DFT results

B₂S₂O₉ (space group C2); r2SCAN+rVV10; formation energy per atom -1.78 eV atom⁻¹
FePt3 (space group Pmmn); r2SCAN; ⟨V_Bader⟩(Fe) 9.6 Å³; ⟨V_Bader⟩(Pt) 16.4 Å³
SrTaSO₇ (space group P1̄); r2SCAN; calculated Eg (direct) 1.35 eV
SrCaMg₄In₂O₂ (space group P4/mmm), 1 + 1 superlattice; MACE-MPA-0 (machine-learned potential); formation energy per atom -1.10 eV atom⁻¹
IrTe₆I₃ (space group R3̄c), at 300 K; r2SCAN+rVV10; percentage ratio of third-order to harmonic forces under classical thermal sampling 17; 100 × τ_4ph⁻¹/τ_total⁻¹ for heat-carrying modes 16; coherences' conductivity κC as a percentage of total lattice thermal conductivity 9
Cs₂RbNbTe₄ (space group I4̄2m); r2SCAN+rVV10; effective hole mass parallel to the ab plane 1.1 m_0; hole effective mass along [001] 1.3 m_0
TiAg₅ (space group P4/mmm), on the lattice of ZrAg5; rev-vdW-DF2; net magnetization 0.18 μB/atom
CaYNi₂P₂ (space group P3̄m1); r2SCAN (remark: metallic, and in good metals electrons carry most of the heat); B/G ratio 1.86; longitudinal sound velocity vL 6.17 km/s; transverse wave speed cT 3.45 km/s; average sound velocity 3.84 km/s; TD 443 K; minimal lattice thermal conductivity (k_min) 1.1 W/(m·K)
Ca2CuAlO5 (space group Ima2), at 600 K; r2SCAN; percentage ratio of third-order to harmonic forces under classical thermal sampling 24; 100 × τ_4ph⁻¹/τ_total⁻¹ for heat-carrying modes 14; coherences' conductivity κC as a percentage of total lattice thermal conductivity 33
Ti2Fe3Sn (space group P63/mmc); r2SCAN; μ_0M_s 0.55 T; spin polarization of the density of states at the Fermi level 36 %
BaAgSb (space group P6₃/mmc), La dopant on a Ba site (La_Ba); r2SCAN+rVV10 with HSE06 band edges; unpaired electron count at charge +1 0.00; unpaired electron count at charge 0 1
Pd₈AlBi₂ (space group C2/m); r2SCAN; Fermi-level DOS projected onto Pd 4d orbitals (per eV per Pd atom) 0.25; Fermi-level DOS projected onto Al 3p orbitals (per eV per Al atom) 0.27; Fermi-level DOS projected onto Bi 6s orbitals (per eV per Bi atom) 0.056; Fermi-level DOS projected onto Bi 6p orbitals (per eV per Bi atom) 0.42
Ba₃AlSb₃ (space group Cmce), electron carriers; r2SCAN with spin–orbit coupling (remark: The undoped crystal's own electrons and holes change the coefficient by 10 μV/K or more up to 10¹⁸ per cm³ at 600 K and up to 10¹⁹ at 900 K, and the second set's often at heavier doping and lower temperature too. Those values hang on the gap, and on giving electrons and holes the same relaxation time. r2SCAN usually makes a gap too narrow. HSE06 gives these bands a gap of 0.80 eV); Seebeck coefficient S at T = 900 K and doping concentration 1e+18 cm⁻³ -147 μV/K; Seebeck coefficient S at T = 900 K and doping concentration 1e+19 cm⁻³ -352 μV/K; Seebeck coefficient S at T = 900 K and doping concentration 1e+20 cm⁻³ -214 μV/K
SrCaZnP2 (space group Cmc21); r2SCAN; Fröhlich polaron constant α of conduction electrons 0.991; electron polaron binding energy 34 meV; e⁻ polaron eff. mass 0.66 m_0; Fröhlich coupling constant α for holes 0.882; polaron binding energy for holes 30 meV; m_pol (holes) 0.47 m_0
TaMoRu₃Rh₃ (space group P6̄m2); BLYP; average DOS within approximately ±0.2 eV of the Fermi level 0.838 states/eV per atom
Ca₂Ir₂Zn₃ (space group C2/m); r2SCAN; mean Bader charge on calcium atoms 1.36 e; mean Bader charge on iridium atoms -1.47 e; mean Bader charge on zinc atoms 0.07 e
CaLa₂Mg₉ (space group R3̄m); r2SCAN; nearest-neighbour spacing d(Mg–Mg) 3.05 Å; minimum Ca–Mg interatomic distance 3.56 Å; minimum La–Mg interatomic distance 3.59 Å
SrThP₂ (space group R3̄m); r2SCAN+rVV10; minimum Th–P interatomic distance 2.92 Å; minimum Sr–P interatomic distance 3.12 Å
Ca₂LaAu₆ (space group P6/mmm); r2SCAN; ε2 at 3 eV excluding the intraband (Drude) term 6.2; ε2 at 5 eV excluding the intraband (Drude) term 5.2
Pb₂HgO₂Cl₂ (space group C2/m), electron carriers; r2SCAN with spin–orbit coupling; Seebeck coefficient S at T = 900 K and doping concentration 1e+18 cm⁻³ -674 μV/K; Seebeck coefficient S at T = 900 K and doping concentration 1e+19 cm⁻³ -476 μV/K; Seebeck coefficient S at T = 900 K and doping concentration 1e+20 cm⁻³ -284 μV/K; Seebeck coefficient S at T = 900 K and doping concentration 1e+21 cm⁻³ -118 μV/K
MoFeRh2 (space group I4/mmm); r2SCAN; volume dependence of the magnetic moment, ∂ln m/∂ln V 1.08; bulk modulus 247 GPa
Hf₄Ru₅Li (space group P4/mmm); PBEsol; atomic volume 15.7 Å3/atom
MgRuF₆ (space group P3̄1c); r2SCAN; Vzz at the Mg nucleus -0.70 ×10²¹ V/m²; electric field gradient asymmetry η at the magnesium nucleus 0.32; absolute value of the nuclear quadrupole coupling constant of magnesium 3.36 MHz; highest ν_NQR(Mg) 0.989 MHz; Vzz at the Ru nucleus 25.1 ×10²¹ V/m²; electric field gradient asymmetry η at the ruthenium nucleus 0.05
Rh₂InSn₂ (space group Pmmn); r2SCAN; bulk modulus B0 126 GPa